DFT results

Ta3TiC4 (Pm-3m) by PET-MAD-S 1.6 (machine-learned potential) => E_f -0.85 eV per atom
KHCl2 (R-3m) by r²SCAN+rVV10 => calculated density 1.54 g/cc, energy relative to competing phases 55 meV per atom, atomisation energy per atom 2.91 eV per atom
CoTlCl3 (P6_3/mmc) by r²SCAN+U+rVV10 => mean atomic volume 23.8 Å³ per atom
PbTl2Ba5 (I4/mcm) by r²SCAN+rVV10 => max. atomic moment 0.09 Bohr magnetons, spontaneous magnetization 0.06 T, abs((N_↑ − N_↓)/(N_↑ + N_↓)) at EF 12 %, lowest energy among non-FM spin configurations, referenced to FM 9.7 meV per magnetic atom
B3 BeS, +1% uniaxial strain parallel to [110] by GGA-PBEsol => mean atomic volume 14.2 Å³ per atom
Hf2Ga3Sb (Cmcm) by r²SCAN => calculated density 9.99 g/cc, energy relative to competing phases 31 meV per atom, atomisation energy per atom 4.44 eV per atom, density of states at the Fermi level 0.30 per eV per atom
IrGdSi (Pnma) by r²SCAN => max. atomic moment 7.08 Bohr magnetons, spontaneous magnetization 1.54 T, abs((N_↑ − N_↓)/(N_↑ + N_↓)) at EF 14 %, lowest energy among non-FM spin configurations, referenced to FM 1 meV per magnetic atom
OsSBr7 (P1) by r²SCAN with spin-orbit coupling, self-consistent => K (self-consistent r2SCAN+SOC) 8.44 MJ/m³, self-consistent r2SCAN magnetic anisotropy energy per magnetic atom 14.428 meV